Within r²SCAN+rVV10, amorphous Al75Y25 oxide (remark: a learned potential made the glass) is found to have a vibrational entropy at 300 K of 1.83 k_B per atom and a zero-point energy of 83.3 meV/atom.
Within r2SCAN, Pu(BH4)2 in R-3m is found to have an energy above hull of 48 meV/atom, a cohesive energy of 3.41 eV/atom, a states at Fermi level of 0.019 per eV per atom, an unenhanced Sommerfeld coefficient of 0.4 mJ/(mol K²), a density of 4.92 g/cm³ and a formation energy with spin-orbit coupling of -0.256 eV/atom.
PtAu2Al6 in Immm, #71 was studied in r²SCAN, harmonic, where its ratio of the lowest phonon gap's upper edge to its lower (1 if there is no gap) by r2SCAN equals 1.48, its zero-point energy by r2SCAN equals 38.1 meV per atom and its vibrational entropy at 298 K by r2SCAN equals 266.4 J/(mol K).
ZrCoZn2 in Cmcm was studied in r2SCAN, where its energy above hull equals 107 meV/atom, its cohesive energy equals 3.52 eV/atom, its states at Fermi level equals 0.70 per eV per atom, its unenhanced Sommerfeld coefficient equals 6.64 mJ/(mol K²) and its density equals 7.72 g/cm³.
TmRu4B4 in I4_1/acd, #142 was studied in r2SCAN, where its energy above hull equals 0.0 meV/atom, its states at Fermi level equals 0.77 per eV per atom, its unenhanced Sommerfeld coefficient equals 16.38 mJ/(mol K²) and its density equals 9.96 g/cm³.
hexagonal Co2Ge in P63/mmc was studied in r2SCAN, where its energy above hull equals 138 meV/atom, its cohesive energy equals 4.38 eV/atom, its states at Fermi level equals 0.62 per eV per atom, its unenhanced Sommerfeld coefficient equals 4.38 mJ/(mol K²) and its density equals 9.16 g/cm³. As measured, it has a density of 8.91 g/cm³ (hexagonal, theoretical).
VPd9Ga2 in P4/mmm, #123 was studied in r2SCAN, where its energy above hull equals 18 meV/atom, its cohesive energy equals 4.35 eV/atom, its states at Fermi level equals 0.70 per eV per atom, its unenhanced Sommerfeld coefficient equals 19.7 mJ/(mol K²) and its density equals 10.89 g/cm³.
Fe4Al3 in I4/mmm, #139 was studied in PBEsol+DMFT, where its electronic heat capacity coefficient γ equals 149.03 mJ/(mol K²).
Within r2SCAN, TlCu4Se3 in P4/mmm, #123 is found to have an energy above hull of 18 meV/atom, a cohesive energy of 3.40 eV/atom, a states at Fermi level of 0.35 per eV per atom, an unenhanced Sommerfeld coefficient of 6.64 mJ/(mol K²), a density of 7.44 g/cm³ and a formation energy with spin-orbit coupling of -0.221 eV/atom.
YTa2Pd9 in P4/mmm, #123 was studied in r2SCAN, where its energy above hull equals 77 meV/atom, its cohesive energy equals 5.29 eV/atom, its states at Fermi level equals 0.83 per eV per atom, its unenhanced Sommerfeld coefficient equals 23.5 mJ/(mol K²), its density equals 12.29 g/cm³ and its formation energy with spin-orbit coupling equals -0.549 eV/atom.
Within r2SCAN, Y12Ni6Sn in Im-3, #204 is found to have an energy above hull of 0.0 meV/atom, a cohesive energy of 4.62 eV/atom, a states at Fermi level of 0.86 per eV per atom, an unenhanced Sommerfeld coefficient of 38.4 mJ/(mol K²), a density of 5.54 g/cm³ and a formation energy with spin-orbit coupling of -0.381 eV/atom.
Pb4Hf3RuO12 in P4/mmm, #123 was studied in PBEsol+DMFT, where its electronic heat capacity coefficient γ equals 31.76 mJ/(mol K²).
Mo12PtGe3 in Pmmm, #47 was studied in r2SCAN, where its energy above hull equals 4 meV/atom, its cohesive energy equals 5.46 eV/atom, its states at Fermi level equals 0.45 per eV per atom, its unenhanced Sommerfeld coefficient equals 17.1 mJ/(mol K²), its density equals 10.72 g/cm³ and its formation energy with spin-orbit coupling equals -0.155 eV/atom.
K2NaInSb2 in Cmce, #64 was studied in r²SCAN+rVV10, quasi-harmonic to first order, at constant pressure, with the electrons' part, if any, where its heat capacity at constant pressure at 300 K by r2SCAN equals 149.4 J/(mol K).
Y6CTe5 in C2/m, #12 was studied in r²SCAN+rVV10, where its energy above hull equals 0.0 meV/atom, its cohesive energy equals 5.29 eV/atom, its states at Fermi level equals 0.56 per eV per atom, its unenhanced Sommerfeld coefficient equals 16.0 mJ/(mol K²), its density equals 6.07 g/cm³ and its formation energy with spin-orbit coupling equals -1.429 eV/atom.
Within r2SCAN, V12Si3As in Pmmm, #47 is found to have an energy above hull of 1 meV/atom, a cohesive energy of 5.08 eV/atom, a states at Fermi level of 1.20 per eV per atom, an unenhanced Sommerfeld coefficient of 45.3 mJ/(mol K²) and a density of 6.22 g/cm³.
Within r2SCAN, K2YHfS4 in P2/m is found to have an energy above hull of 41 meV/atom, a cohesive energy of 4.91 eV/atom, a states at Fermi level of 0.31 per eV per atom, an unenhanced Sommerfeld coefficient of 5.84 mJ/(mol K²), a density of 4.13 g/cm³ and a formation energy with spin-orbit coupling of -1.909 eV/atom.
Within PBEsol+DMFT, HfTiMo2N4 in C2/m, #12 is found to have an electronic heat capacity coefficient γ of 9.488 mJ/(mol K²).
vanadium(IV) oxide (VO2) in Pbca, #61 was studied in r2SCAN, where its energy above hull equals 16 meV/atom, its cohesive energy equals 6.07 eV/atom, its states at Fermi level equals 0.07 per eV per atom, its unenhanced Sommerfeld coefficient equals 0.48 mJ/(mol K²) and its density equals 4.51 g/cm³. In the lab, VO2 (monoclinic, P21/c) shows a cohesive energy of 5.9241 eV per atom (0 K). In the lab, VO2 (P21/c) shows a density of 4.68 g/cm³.
WRuAl in P3112 was studied in PBEsol+DMFT, where its electronic heat capacity coefficient γ equals 4.518 mJ/(mol K²).
LaRu2Si2 in I4/mmm, #139 was studied in r2SCAN, where its electron phonon coupling lambda equals 0.25, its three lowest branches share of lambda equals 31 %, its superconducting temperature equals 0.00 K, its superconducting temperature anisotropic equals 0.00 K, its Sommerfeld coefficient with phonon enhancement equals 5.3 mJ/(K² mol of formula units) and its states of both spins at Fermi level equals 0.36 per eV per atom. In the lab, it shows a Sommerfeld coefficient of 6.5 mJ/(mol K²) (ThCr2Si2 type).
Within r²SCAN, harmonic, at constant volume, ε-tantalum(III) nitride (TaN) in P-62m, #189 is found to have a harmonic heat capacity at 298 K by r2SCAN of 35.8 J/(mol K). In experiments on it, the heat capacity is 41 J/(mol K) (ε, hexagonal).
CuV2Se2S2 in F-43m, #216 was studied in r2SCAN, where its energy above hull equals 19 meV/atom, its cohesive energy equals 4.37 eV/atom, its states at Fermi level equals 0.21 per eV per atom, its unenhanced Sommerfeld coefficient equals 3.50 mJ/(mol K²) and its density equals 5.01 g/cm³.
Within r²SCAN+U, CrPoO2 in R-3m, #166 is found to have a states at Fermi level of 0.34 per eV per atom, an unenhanced Sommerfeld coefficient of 3.24 mJ/(mol K²), a density of 8.30 g/cm³, a formation energy with spin-orbit coupling of -1.399 eV/atom and a states at Fermi level with spin-orbit coupling of 0.26 per eV per atom.